compound & space group & theory & volume of the conventional unit cell (10 atoms) [Å³] & volume per atom [Å³] \\
\hline
BaLaSn2O6 & P4/mmm & r²SCAN & 146.5 & 14.65 \\